Crystal & Symmetry & Theory & Result \\
\hline
La5SbTe4 & I4/mmm, #139 & r2SCAN+rVV10 & number of 5d electrons per lanthanum atom in filled states 2.2; number of 4f electrons per lanthanum atom in filled states 0.2; occupied La 4f band centre relative to E_F -1.95 eV; number of 5s electrons per antimony atom in filled states 1.5; occupied Sb 5s band centre relative to E_F -9.30 eV; number of 5p electrons per antimony atom in filled states 3.7 \\
ordered ZrSe0.5Te1.5 & P-3m1, #164 & r2SCAN+D3(BJ) & formation enthalpy -1.2 eV per atom \\